Q: What does DFT (r2SCAN) give for BaAg2In [R-3m]?
A: The real part of the dielectric function at 633 nm is -7.3 and the optical dielectric constant (imaginary part, 633 nm) is 9.6.

Task: estimate the DFT (r2SCAN) result for Sr2AgO2Cl [R-3m].
Answer: lowest ω_opt(Γ) (< 0 if imaginary) 54.75 cm⁻¹, orientation-averaged phonon thermal conductivity at 300 K 4.613 W/(m K), phonon thermal conductivity perpendicular to the c-axis at 300 K 4.979 W/(m K), lattice thermal conductivity κ_L along c at 300 K 3.881 W/(m K) and isotopically pure lattice thermal conductivity κ_pure at 300 K, averaged over x, y and z 4.672 W/(m K)

Q: What does r²SCAN+rVV10 shifted to the HSE06 gap give for C4H4N2O3 [P21/c]?
A: The refractive index in the long-wavelength limit is 1.64, the electronic dielectric constant is 2.69, the n(589 nm) is 1.66, the birefringence in the long-wavelength limit is 0.210, the birefringence value (Δn) at λ = 589 nm is 0.224 and the Abbe number (ν_d) is 41.

Task: estimate the DFT (r2SCAN) result for molybdenum diboride [P6_3/mmc].
Answer: reflectance at 450 nm 45 %, reflectance at 550 nm 44 %, reflectance at 633 nm 51 % and reflectance at 650 nm 52 %

Q: What does r²SCAN + SOC give for electrons in La2Cu2O2SeS [P4mm]?
A: The maximum power factor divided by relaxation time at 300 K is 5.3 ×10¹⁰ W/(m K² s), the maximum power factor divided by relaxation time at 600 K is 12 ×10¹⁰ W/(m K² s) and the maximum power factor divided by relaxation time at 900 K is 24 ×10¹⁰ W/(m K² s).

Task: estimate the DFT-PBEsol result for CaInBr3 [Cmcm].
Answer: heat of formation -1.61 eV atom⁻¹

Q: What does DFT-PBEsol give for NbRuB [P-62m]?
A: The lowest ω_opt(Γ) (< 0 if imaginary) is 169.0 cm⁻¹.

Q: What does DFT (r2SCAN) give for K3ReO2(CN)4 [P-1]?
A: The mean K on-site force constant is 33 N/m, the mean Re on-site force constant is 623 N/m, the mean C on-site force constant is 712 N/m, the mean O on-site force constant is 245 N/m and the mean N on-site force constant is 616 N/m.

Task: estimate the r²SCAN+U result for BaMnNpO5 [C2/c].
Answer: effective mass of electrons 2.30 m₀

Q: What does r²SCAN and HSE06 give for KCu(CO3)F [Pmc21] (remark: signs depend on the cell's orientation)?
A: The piezo coefficient d15 is -2.1 pC/N, the piezo coefficient d24 is 10.7 pC/N, the piezo coefficient d31 is -2.2 pC/N, the piezo coefficient d32 is 10.0 pC/N and the piezo coefficient d33 is -3.7 pC/N.

Task: estimate the r²SCAN with HSE06 band edges result for a Sr-on-In antisite defect (Sr_In) in Sr2InTaO6 [C2/m].
Answer: (0/-) level relative to the valence band maximum 1.10 eV and (0/-) level's depth below the conduction band minimum 4.62 eV

Q: What does DFT (r2SCAN) give for Ca2Mn2ZnAs2O2 [I4/mmm]?
A: The V/N is 16.3 Å^3/atom.